First-principles data

At the DFT-r2SCAN level, Sc2Nb2C3 in C2/m shows a wavelength of the dip in reflectivity of 520 nm and a dip reflectance of 37 %.

According to DFT-r2SCAN, CaSc2Zn9 in R-3m has a wavelength of the dip in reflectivity of 550 nm and a dip reflectance of 43 %.

At the DFT-r2SCAN level, LaY2In6 in P6/mmm shows a wavelength of the dip in reflectivity of 410 nm and a dip reflectance of 51 %.

According to r2SCAN+rVV10, Ca4La2Bi3O2 in I4/mmm has a wavelength of the dip in reflectivity of 410 nm and a dip reflectance of 29 %.

At the DFT-r2SCAN level, YMgPd6 in P4/mmm shows a wavelength of the dip in reflectivity of 610 nm and a dip reflectance of 45 %.

According to r2SCAN+rVV10, NaAgCl5 in C2/c has a wavelength of the dip in reflectivity of 460 nm and a dip reflectance of 7 %.

At the DFT-r2SCAN level, Hf2AuB2 in Cmmm shows a wavelength of the dip in reflectivity of 440 nm and a dip reflectance of 35 %.

According to DFT-r2SCAN, Pd2InSe3 in P-3m1 has a wavelength of the dip in reflectivity of 630 nm and a dip reflectance of 52 %.

At the DFT-r2SCAN level, Mn3Fe in Immm shows a wavelength of the dip in reflectivity of 420 nm and a dip reflectance of 53 %.

At the DFT-r2SCAN level, Ti3Mo2Pd in P4/mmm shows a wavelength of the dip in reflectivity of 400 nm and a dip reflectance of 50 %.

At the DFT-r2SCAN level, SrLaNi2Sn4 in Amm2 shows a wavelength of the dip in reflectivity of 500 nm and a dip reflectance of 42 %.

According to DFT-r2SCAN, Y2Zn3Ge in Pmm2 has a wavelength of the dip in reflectivity of 430 nm and a dip reflectance of 32 %.

According to DFT-r2SCAN, CaCu5P2 in Immm has a wavelength of the dip in reflectivity of 620 nm and a dip reflectance of 27 %.

According to DFT-r2SCAN, nickel carbide (Ni3C) in P6322 has a wavelength of the dip in reflectivity of 550 nm and a dip reflectance of 43 %.

At the DFT-r2SCAN level, KInGe in P4/nmm shows a wavelength of the dip in reflectivity of 440 nm and a dip reflectance of 39 %.

At the DFT-r2SCAN level, La2Pd4InAl in P-3m1 shows a wavelength of the dip in reflectivity of 530 nm and a dip reflectance of 35 %.

According to DFT-r2SCAN, Au2AgGe in P4/mmm has a wavelength of the dip in reflectivity of 410 nm and a dip reflectance of 57 %.

According to DFT-r2SCAN, Y3Zr2NbN6 in C2/m has a wavelength of the dip in reflectivity of 400 nm and a dip reflectance of 13 %.

According to DFT-r2SCAN, YAg2Al2 in I4/mmm has a wavelength of the dip in reflectivity of 580 nm and a dip reflectance of 46 %.

At the DFT-r2SCAN level, ScMo in P4/nmm shows a wavelength of the dip in reflectivity of 440 nm and a dip reflectance of 49 %.

According to DFT-r2SCAN, CaTi2Ir3 in P4/mmm has a wavelength of the dip in reflectivity of 470 nm and a dip reflectance of 47 %.

At the DFT-r2SCAN level, Ni5GaAl4 in P4/mmm shows a wavelength of the dip in reflectivity of 620 nm and a dip reflectance of 31 %.

According to DFT-r2SCAN, Sr2Rh in Fm-3m has a wavelength of the dip in reflectivity of 400 nm and a dip reflectance of 42 %.

According to r2SCAN+rVV10, La4SbTeS2 in Imma has a wavelength of the dip in reflectivity of 640 nm and a dip reflectance of 20 %.

According to DFT-r2SCAN, MgCu2Zn6 in Immm has a wavelength of the dip in reflectivity of 660 nm and a dip reflectance of 68 %.

According to DFT-r2SCAN, YCuPO in P4/nmm has a wavelength of the dip in reflectivity of 710 nm and a dip reflectance of 11 %.

At the DFT-r2SCAN level, SrLa4Au5 in P4/mmm shows a wavelength of the dip in reflectivity of 390 nm and a dip reflectance of 21 %.

According to DFT-r2SCAN, ScHfAl in I4mm has a wavelength of the dip in reflectivity of 430 nm and a dip reflectance of 47 %.

According to DFT-r2SCAN, AgPd2S4 in Fd-3m has a wavelength of the dip in reflectivity of 490 nm and a dip reflectance of 43 %.

At the DFT-r2SCAN level, La2Ir4SnAs3 in P-4m2 shows a wavelength of the dip in reflectivity of 550 nm and a dip reflectance of 42 %.

According to DFT-r2SCAN, AmMg3P3 in P63/mmc has a wavelength of the dip in reflectivity of 550 nm and a dip reflectance of 20 %.

According to DFT-r2SCAN, Ba2Ir2In in C2/c has a wavelength of the dip in reflectivity of 430 nm and a dip reflectance of 45 %.